{"formula": "GaAuCa", "sg": "Pnma, orthorhombic", "xc": "r2SCAN", "remark": "metallic, and in good metals electrons carry most of the heat", "bulk over shear modulus": 2.46, "longitudinal sound speed [km/s]": 3.72, "transverse sound speed [km/s]": 1.91, "mean sound speed [km/s]": 2.14, "Debye temperature [K]": 230, "minimum lattice thermal conductivity [W/(m K)]": 0.55}
{"formula": "CoEr₃Si₃", "sg": "C2/m, monoclinic", "xc": "r2SCAN", "remark": "metallic, and in good metals electrons carry most of the heat", "bulk over shear modulus": 1.42, "longitudinal sound speed [km/s]": 4.99, "transverse sound speed [km/s]": 3.00, "mean sound speed [km/s]": 3.32, "Debye temperature [K]": 371, "minimum lattice thermal conductivity [W/(m K)]": 0.86}
{"formula": "PtCu4Zn5", "sg": "P4/mmm", "xc": "r2SCAN", "remark": "metallic, and in good metals electrons carry most of the heat", "bulk over shear modulus": 3.43, "longitudinal sound speed [km/s]": 4.47, "transverse sound speed [km/s]": 2.05, "mean sound speed [km/s]": 2.31, "Debye temperature [K]": 294, "minimum lattice thermal conductivity [W/(m K)]": 0.87}
{"formula": "Fe₃VZr₂", "sg": "R3̄m, rhombohedral", "xc": "r2SCAN", "remark": "metallic, and in good metals electrons carry most of the heat", "bulk over shear modulus": 1.69, "longitudinal sound speed [km/s]": 5.48, "transverse sound speed [km/s]": 3.15, "mean sound speed [km/s]": 3.50, "Debye temperature [K]": 419, "minimum lattice thermal conductivity [W/(m K)]": 1.1}
{"formula": "TiNiS₂", "sg": "Pnma, orthorhombic", "xc": "r2SCAN", "bulk over shear modulus": 1.63, "longitudinal sound speed [km/s]": 6.53, "transverse sound speed [km/s]": 3.80, "mean sound speed [km/s]": 4.21, "Debye temperature [K]": 505, "minimum lattice thermal conductivity [W/(m K)]": 1.3}
{"formula": "ZnNbTi₂C", "sg": "P4/mmm, tetragonal", "xc": "r2SCAN", "remark": "metallic, and in good metals electrons carry most of the heat", "bulk over shear modulus": 1.94, "longitudinal sound speed [km/s]": 6.93, "transverse sound speed [km/s]": 3.83, "mean sound speed [km/s]": 4.27, "Debye temperature [K]": 519, "minimum lattice thermal conductivity [W/(m K)]": 1.4}
{"formula": "MnScB₄", "sg": "Pbam, orthorhombic", "xc": "r2SCAN", "remark": "metallic, and in good metals electrons carry most of the heat", "bulk over shear modulus": 1.07, "longitudinal sound speed [km/s]": 10.4, "transverse sound speed [km/s]": 6.73, "mean sound speed [km/s]": 7.39, "Debye temperature [K]": 1067, "minimum lattice thermal conductivity [W/(m K)]": 3.1}
{"formula": "InRh₂Sc", "sg": "P4/mmm, tetragonal", "xc": "r2SCAN", "remark": "metallic, and in good metals electrons carry most of the heat", "bulk over shear modulus": 2.27, "longitudinal sound speed [km/s]": 5.28, "transverse sound speed [km/s]": 2.78, "mean sound speed [km/s]": 3.11, "Debye temperature [K]": 365, "minimum lattice thermal conductivity [W/(m K)]": 0.94}
{"formula": "Ga₂Ru₄FeMn", "sg": "P4/mmm, tetragonal", "xc": "r2SCAN", "remark": "metallic, and in good metals electrons carry most of the heat", "bulk over shear modulus": 1.85, "longitudinal sound speed [km/s]": 6.22, "transverse sound speed [km/s]": 3.49, "mean sound speed [km/s]": 3.88, "Debye temperature [K]": 489, "minimum lattice thermal conductivity [W/(m K)]": 1.3}
{"formula": "Ba5Nb3O3F20", "sg": "P63/m", "xc": "r2SCAN", "bulk over shear modulus": 2.27, "longitudinal sound speed [km/s]": 4.19, "transverse sound speed [km/s]": 2.21, "mean sound speed [km/s]": 2.47, "Debye temperature [K]": 295, "minimum lattice thermal conductivity [W/(m K)]": 0.77}
{"formula": "Sn₂GaInBa₃", "sg": "Imm2, orthorhombic", "xc": "r2SCAN", "remark": "metallic, and in good metals electrons carry most of the heat", "bulk over shear modulus": 1.55, "longitudinal sound speed [km/s]": 3.35, "transverse sound speed [km/s]": 1.97, "mean sound speed [km/s]": 2.19, "Debye temperature [K]": 196, "minimum lattice thermal conductivity [W/(m K)]": 0.37}
{"formula": "AuRh₂Mg₈", "sg": "C2/m, monoclinic", "xc": "r2SCAN", "remark": "metallic, and in good metals electrons carry most of the heat", "bulk over shear modulus": 2.43, "longitudinal sound speed [km/s]": 4.51, "transverse sound speed [km/s]": 2.33, "mean sound speed [km/s]": 2.60, "Debye temperature [K]": 296, "minimum lattice thermal conductivity [W/(m K)]": 0.74}
{"formula": "Nb₂HfGe", "sg": "Cmcm, orthorhombic", "xc": "r2SCAN", "remark": "metallic, and in good metals electrons carry most of the heat", "bulk over shear modulus": 2.53, "longitudinal sound speed [km/s]": 4.98, "transverse sound speed [km/s]": 2.53, "mean sound speed [km/s]": 2.84, "Debye temperature [K]": 321, "minimum lattice thermal conductivity [W/(m K)]": 0.81}
{"formula": "Al₃IrMg₃Si₂", "sg": "P6̄2m, hexagonal", "xc": "r2SCAN", "remark": "metallic, and in good metals electrons carry most of the heat", "bulk over shear modulus": 2.37, "longitudinal sound speed [km/s]": 5.82, "transverse sound speed [km/s]": 3.02, "mean sound speed [km/s]": 3.38, "Debye temperature [K]": 391, "minimum lattice thermal conductivity [W/(m K)]": 1.0}
{"formula": "Pd₁₀LaCa", "sg": "Pmmm, orthorhombic", "xc": "r2SCAN", "remark": "metallic, and in good metals electrons carry most of the heat", "bulk over shear modulus": 2.68, "longitudinal sound speed [km/s]": 4.60, "transverse sound speed [km/s]": 2.30, "mean sound speed [km/s]": 2.57, "Debye temperature [K]": 292, "minimum lattice thermal conductivity [W/(m K)]": 0.74}
{"formula": "Cr4AlB6", "sg": "Cmmm", "xc": "r2SCAN", "remark": "metallic, and in good metals electrons carry most of the heat", "bulk over shear modulus": 1.19, "longitudinal sound speed [km/s]": 9.56, "transverse sound speed [km/s]": 6.02, "mean sound speed [km/s]": 6.62, "Debye temperature [K]": 967, "minimum lattice thermal conductivity [W/(m K)]": 2.9}
{"formula": "AlCaLiN₂", "sg": "P2₁/c, monoclinic", "xc": "r2SCAN", "bulk over shear modulus": 1.22, "longitudinal sound speed [km/s]": 9.11, "transverse sound speed [km/s]": 5.70, "mean sound speed [km/s]": 6.28, "Debye temperature [K]": 831, "minimum lattice thermal conductivity [W/(m K)]": 2.3}
{"formula": "Rh₄NiCo₃", "sg": "I4/mmm, tetragonal", "xc": "r2SCAN", "remark": "metallic, and in good metals electrons carry most of the heat", "bulk over shear modulus": 2.30, "longitudinal sound speed [km/s]": 5.74, "transverse sound speed [km/s]": 3.01, "mean sound speed [km/s]": 3.37, "Debye temperature [K]": 430, "minimum lattice thermal conductivity [W/(m K)]": 1.2}
{"formula": "Mg3NiAl3Ge2", "sg": "P-62m", "xc": "r2SCAN", "remark": "metallic, and in good metals electrons carry most of the heat", "bulk over shear modulus": 1.63, "longitudinal sound speed [km/s]": 6.20, "transverse sound speed [km/s]": 3.61, "mean sound speed [km/s]": 4.00, "Debye temperature [K]": 465, "minimum lattice thermal conductivity [W/(m K)]": 1.1}
{"formula": "In₃IrY₄", "sg": "P4/mmm, tetragonal", "xc": "r2SCAN", "remark": "metallic, and in good metals electrons carry most of the heat", "bulk over shear modulus": 2.37, "longitudinal sound speed [km/s]": 3.87, "transverse sound speed [km/s]": 2.01, "mean sound speed [km/s]": 2.25, "Debye temperature [K]": 229, "minimum lattice thermal conductivity [W/(m K)]": 0.51}
{"formula": "Rh₂PdTe₆", "sg": "C2/m, monoclinic", "xc": "r²SCAN+rVV10", "remark": "metallic, and in good metals electrons carry most of the heat", "bulk over shear modulus": 2.42, "longitudinal sound speed [km/s]": 3.93, "transverse sound speed [km/s]": 2.03, "mean sound speed [km/s]": 2.27, "Debye temperature [K]": 233, "minimum lattice thermal conductivity [W/(m K)]": 0.53}
{"formula": "ZrHfAs₂", "sg": "P6̄m2, hexagonal", "xc": "r2SCAN", "remark": "metallic, and in good metals electrons carry most of the heat", "bulk over shear modulus": 1.82, "longitudinal sound speed [km/s]": 5.11, "transverse sound speed [km/s]": 2.88, "mean sound speed [km/s]": 3.20, "Debye temperature [K]": 350, "minimum lattice thermal conductivity [W/(m K)]": 0.82}
{"formula": "K3CeY2Se6", "sg": "C2/m", "xc": "r²SCAN+rVV10", "bulk over shear modulus": 1.57, "longitudinal sound speed [km/s]": 4.17, "transverse sound speed [km/s]": 2.45, "mean sound speed [km/s]": 2.71, "Debye temperature [K]": 262, "minimum lattice thermal conductivity [W/(m K)]": 0.53}
{"formula": "Sc₂BaSi₃O₁₀", "sg": "P2₁/m, monoclinic", "xc": "r2SCAN", "bulk over shear modulus": 2.02, "longitudinal sound speed [km/s]": 7.04, "transverse sound speed [km/s]": 3.84, "mean sound speed [km/s]": 4.29, "Debye temperature [K]": 551, "minimum lattice thermal conductivity [W/(m K)]": 1.5}